hexagonal Ru3Si2Y(0001) [P6/mmm] (top layer a half layer of YSi2, then 3 Ru) was studied in r2SCAN, where its work function φ equals 4.1 eV.
monoclinic O12Sr4Ta3V(111) [C2/m] was studied in r2SCAN, where its work function φ equals 1.8 eV.